1. ZrF (space group R-3m): r2SCAN+rVV10 layer work function 3.25 eV, layer thickness between outermost nuclei 4.95 Å, layer strain when freed -0.2 %, layer spacing in the crystal 7.09 Å, shortest contact between layers 2.87 Å